DFT-r2SCAN run on PdSn4 (space group Ccce, orthorhombic) finished: density of states within about 0.4 eV of the Fermi level = 0.370 states/eV per atom